rhombohedral Sc₂SiGeSe₆ (No. 146) / TM / calculated energy gap: 1.25 eV
hexagonal Hf₄C₂AsTe (No. 187) / r²SCAN / shear modulus of elasticity: 114 GPa / Young's modulus: 277 GPa / Poisson's ratio ν: 0.22 / density ρ: 11.7 g/cm³ / bulk modulus −V(∂P/∂V): 165 GPa / universal elastic anisotropy index: 0.12
InB3O6 (C2), holes / r²SCAN + SOC / peak relaxation-time-normalized power factor at room temperature: 6.7 ×10¹⁰ W/(m K² s) / peak relaxation-time-normalized power factor at 600 K: 12 ×10¹⁰ W/(m K² s) / peak relaxation-time-normalized power factor at 900 K: 14 ×10¹⁰ W/(m K² s)
rhombohedral Al₃B₂As₅ (No. 160) / r²SCAN / formation enthalpy: -0.19 eV per atom
AsPSe4 (C2/c) / r²SCAN+rVV10 / volume: 29.5 A^3/atom
Ta(111) contact to ML ZrSe₂ / r²SCAN+rVV10 (remark: the sheet didn't stay whole) / work of separation without relaxation: 2.21 J/m² / interface distance d: 1.77 Å / contact work function: 3.78 eV / VL shift on addition of the two-dimensional layer: 1.27 eV
orthorhombic intermetallic Y₂Co (No. 62) / r²SCAN / avg. Bader charge (Y): 1.19 e / avg. Bader charge (Co): -2.39 e
chalcopyrite ZnSiP₂, -3% strain applied along the [110] axis / r²SCAN / lowest q = 0 optical phonon frequency ν_opt (minus sign if imaginary): 107.9 cm-1 / relative permittivity ε_r (electronic contribution, averaged over directions): 9.548 / long-wavelength index of refraction (isotropic average): 3.090; vs observed: unstrained ZnSiP2 (I-42d): electronic permittivity 9.26 (in the basal plane, 300 K, infrared reflectivity), refractive index 3.06 (at 900 nm, in the basal plane, 300 K)
Ga2S2BrI (Pmm2) / r²SCAN+D3(BJ) (remark: without LO-TO splitting) / top zone-centre optical mode: 353 cm-1
cubic silver manganese zirconium oxide Ag₃Mn₄ZrO₁₂ (No. 204) / r²SCAN+U / partial DOS of Ag 4d states at E_F per eV and Ag atom: 0.12 / partial DOS of Mn 3d states at E_F per eV and Mn atom: 0.39 / partial DOS of Zr 4d states at E_F per eV and Zr atom: 0.039 / partial DOS of O 2p states at E_F per eV and O atom: 0.11
BaZnAl (Cmcm) / r²SCAN+rVV10 / ε_2^inter(0.5 eV): 48 / ε_2^inter(0.75 eV): 23 / ε_2^inter(1 eV): 16 / ε_2^inter(1.25 eV): 13 / ε_2^inter(1.5 eV): 18 / ε_2^inter(2 eV): 12
I4/mmm WSi₂(001) contact on P4₁2₁2 SiO₂(100), coincidence cell 4 / r²SCAN+rVV10 with HSE06 band edges (remark: this method failed a lab check: a barrier's change between two metals on one substrate) / n-type Schottky barrier height: 2.84 eV / p-type Schottky barrier height: 4.72 eV; vs observed: WSi2 on SiO2 (amorphous): Schottky barrier for electrons 3.9 eV (film, SiO2 electron affinity taken as 0.9 eV, C-V)
tetragonal beryllium mercury sulfide BeHg₃S₄ (No. 121), ε_biax = -1% in the (001) plane / GGA-PBEsol / lowest q = 0 optical phonon frequency ν_opt (minus sign if imaginary): 29.10 cm-1
Fm-3m LaSb(100) on Pm-3m BaSnO3(100) / r²SCAN+rVV10 / shortest nearest-neighbor distance across the interface: 2.38 Å / interface dipole Δ: -0.221 eV
(101)-oriented tetragonal DyPS₄ surface (No. 142), 3 S termination above Dy₂S₂, from the bulk band edges / HSE (remark: 4f levels left out) / conduction band minimum below the vacuum level: 3.45 eV
Re2Al (I4/mmm) / GGA-PBEsol / shear modulus of elasticity: 150 GPa / Young's modulus: 381 GPa
monoclinic rubidium thallium plutonium selenide RbTlPuSe₃ (No. 11) / r²SCAN+rVV10 / avg. Bader charge (Rb): 0.80 e / avg. Bader charge (Tl): 0.51 e / avg. Bader charge (Pu): 1.81 e / avg. Bader charge (Se): -1.04 e
tetragonal intermetallic TiTaWRh (No. 99) / r²SCAN / ε_2^inter(3 eV): 15 / ε_2^inter(5 eV): 15
triclinic C₂₀H₁₆CoN₆O₁₀ (No. 2) / r²SCAN+rVV10 / Weiss temperature: -0.37 K
TiBi4 (P4/mcc) / r²SCAN+rVV10 / EFG V_zz (Ti): -4.74 ×10²¹ V/m² / asymmetry parameter of the electric field gradient at Ti: 0.00 / Ti quadrupolar coupling constant C_Q (absolute value): 28.3 MHz / highest NQR transition frequency for Ti: 6.06 MHz / EFG V_zz (Bi): -72.0 ×10²¹ V/m² / asymmetry parameter of the electric field gradient at Bi: 0.45
BaNi on amorphous Al2O3 / r²SCAN with HSE06 band edges (remark: a learned potential made the glass; doubtful) / p-type Schottky barrier height: 5.05 eV
cubic scandium tantalum vanadium oxide Sc₆TaVO₂ (No. 225) / HSE12s / magnetization M: 0.22 μ_B/atom
monoclinic Ag₃SiF₇ (No. 8) / r²SCAN + SOC (remark: The undoped crystal's own electrons and holes change the coefficient by 10 μV/K or more up to 10¹⁸ per cm³ at 900 K, and the second set's often at heavier doping and lower temperature too. Those values hang on the gap, and on giving electrons and holes the same relaxation time. r2SCAN usually makes a gap too narrow. HSE06 gives these bands a gap of 2.96 eV; The holes are so heavy that they may hop rather than move in bands, which the calculation assumes) / ratio of electrical conductivity to relaxation time along the highest-conductivity axis at 900 K without doping: 0.00071 ×10¹⁸ per Ω m s / second-highest principal conductivity over scattering time at 900 K without doping: 0.00070 ×10¹⁸ per Ω m s / undoped σ/τ along the least conducting axis at 900 K: 0.00064 ×10¹⁸ per Ω m s
hexagonal intermetallic BaCu (No. 194) / r²SCAN / shear modulus of elasticity: 7 GPa / Young's modulus: 18 GPa